Computed values

r2SCAN + spin-orbit coupling gives electrons in NaNbSe2 (space group P63/mmc) (remark: The undoped crystal's own electrons and holes change the coefficient by 10 μV/K or more up to 10¹⁸ per cm³ at 600 K and up to 10¹⁹ at 900 K, and the second set's often at heavier doping and lower temperature too. Those values hang on the gap, and on giving electrons and holes the same relaxation time. r2SCAN usually makes a gap too narrow. HSE06 gives these bands a gap of 0.97 eV) an absolute Seebeck coefficient S(T = 900 K) at doping level N = 1e+19 cm⁻³ of -479 μV/K, an absolute Seebeck coefficient S(T = 900 K) at doping level N = 1e+20 cm⁻³ of -342 μV/K and an absolute Seebeck coefficient S(T = 900 K) at doping level N = 1e+21 cm⁻³ of -154 μV/K.

r2SCAN + spin-orbit coupling gives free carriers (electrons) in BaHf(BO$_{3}$)$_{2}$ (space group R-3c) an absolute Seebeck coefficient S(T = 900 K) at doping level N = 1e+18 cm⁻³ of -674 μV/K, an absolute Seebeck coefficient S(T = 900 K) at doping level N = 1e+19 cm⁻³ of -476 μV/K, an absolute Seebeck coefficient S(T = 900 K) at doping level N = 1e+20 cm⁻³ of -281 μV/K and an absolute Seebeck coefficient S(T = 900 K) at doping level N = 1e+21 cm⁻³ of -116 μV/K.

HSE06 + spin-orbit coupling predicts that free carriers (electrons) in CaSn$_{2}$Se$_{3}$ (space group Immm) has an absolute Seebeck coefficient S(T = 900 K) at doping level N = 1e+18 cm⁻³ of -396 μV/K, an absolute Seebeck coefficient S(T = 900 K) at doping level N = 1e+19 cm⁻³ of -413 μV/K, an absolute Seebeck coefficient S(T = 900 K) at doping level N = 1e+20 cm⁻³ of -232 μV/K and an absolute Seebeck coefficient S(T = 900 K) at doping level N = 1e+21 cm⁻³ of -89 μV/K.

HSE06 + spin-orbit coupling predicts that free carriers (electrons) in CaSnO$_{3}$ (space group Imma) has an absolute Seebeck coefficient S(T = 900 K) at doping level N = 1e+18 cm⁻³ of -508 μV/K, an absolute Seebeck coefficient S(T = 900 K) at doping level N = 1e+19 cm⁻³ of -312 μV/K and an absolute Seebeck coefficient S(T = 900 K) at doping level N = 1e+20 cm⁻³ of -135 μV/K.

HSE06 + spin-orbit coupling gives mobile holes (h⁺) in Cu$_{2}$CdSnSeS$_{3}$ (space group Cm) an absolute Seebeck coefficient S(T = 900 K) at doping level N = 1e+18 cm⁻³ of 667 μV/K, an absolute Seebeck coefficient S(T = 900 K) at doping level N = 1e+19 cm⁻³ of 528 μV/K, an absolute Seebeck coefficient S(T = 900 K) at doping level N = 1e+20 cm⁻³ of 334 μV/K and an absolute Seebeck coefficient S(T = 900 K) at doping level N = 1e+21 cm⁻³ of 155 μV/K.

r2SCAN + spin-orbit coupling gives free carriers (electrons) in scheelite ZrGeO$_{4}$ an absolute Seebeck coefficient S(T = 900 K) at doping level N = 1e+18 cm⁻³ of -779 μV/K, an absolute Seebeck coefficient S(T = 900 K) at doping level N = 1e+19 cm⁻³ of -580 μV/K, an absolute Seebeck coefficient S(T = 900 K) at doping level N = 1e+20 cm⁻³ of -382 μV/K and an absolute Seebeck coefficient S(T = 900 K) at doping level N = 1e+21 cm⁻³ of -186 μV/K.

r2SCAN + spin-orbit coupling gives free carriers (electrons) in LaY$_{3}$O$_{6}$ (space group Ia-3) an absolute Seebeck coefficient S(T = 900 K) at doping level N = 1e+18 cm⁻³ of -689 μV/K, an absolute Seebeck coefficient S(T = 900 K) at doping level N = 1e+19 cm⁻³ of -491 μV/K, an absolute Seebeck coefficient S(T = 900 K) at doping level N = 1e+20 cm⁻³ of -302 μV/K and an absolute Seebeck coefficient S(T = 900 K) at doping level N = 1e+21 cm⁻³ of -145 μV/K.

HSE06 + spin-orbit coupling predicts that free carriers (electrons) in BaThBr$_{6}$ (space group Pmma) has an absolute Seebeck coefficient S(T = 900 K) at doping level N = 1e+18 cm⁻³ of -731 μV/K, an absolute Seebeck coefficient S(T = 900 K) at doping level N = 1e+19 cm⁻³ of -533 μV/K, an absolute Seebeck coefficient S(T = 900 K) at doping level N = 1e+20 cm⁻³ of -336 μV/K and an absolute Seebeck coefficient S(T = 900 K) at doping level N = 1e+21 cm⁻³ of -146 μV/K.

r2SCAN + spin-orbit coupling predicts that electrons in GeO2 (space group C2) has an absolute Seebeck coefficient S(T = 900 K) at doping level N = 1e+18 cm⁻³ of -544 μV/K, an absolute Seebeck coefficient S(T = 900 K) at doping level N = 1e+19 cm⁻³ of -348 μV/K and an absolute Seebeck coefficient S(T = 900 K) at doping level N = 1e+20 cm⁻³ of -164 μV/K.

HSE06 + spin-orbit coupling gives holes in ZrRhP (space group Pnma) an absolute Seebeck coefficient S(T = 900 K) at doping level N = 1e+18 cm⁻³ of -16 μV/K, an absolute Seebeck coefficient S(T = 900 K) at doping level N = 1e+19 cm⁻³ of -14 μV/K, an absolute Seebeck coefficient S(T = 900 K) at doping level N = 1e+20 cm⁻³ of 2 μV/K and an absolute Seebeck coefficient S(T = 900 K) at doping level N = 1e+21 cm⁻³ of 78 μV/K.

HSE06 + spin-orbit coupling predicts that electrons in K3Cu3P2 (space group R-3m) has an absolute Seebeck coefficient S(T = 900 K) at doping level N = 1e+18 cm⁻³ of -664 μV/K, an absolute Seebeck coefficient S(T = 900 K) at doping level N = 1e+19 cm⁻³ of -466 μV/K, an absolute Seebeck coefficient S(T = 900 K) at doping level N = 1e+20 cm⁻³ of -273 μV/K and an absolute Seebeck coefficient S(T = 900 K) at doping level N = 1e+21 cm⁻³ of -112 μV/K.

HSE06 + spin-orbit coupling gives mobile holes (h⁺) in Ag$_{2}$GaBS$_{4}$ (space group I-4) an absolute Seebeck coefficient S(T = 900 K) at doping level N = 1e+18 cm⁻³ of 786 μV/K, an absolute Seebeck coefficient S(T = 900 K) at doping level N = 1e+19 cm⁻³ of 588 μV/K, an absolute Seebeck coefficient S(T = 900 K) at doping level N = 1e+20 cm⁻³ of 390 μV/K and an absolute Seebeck coefficient S(T = 900 K) at doping level N = 1e+21 cm⁻³ of 200 μV/K.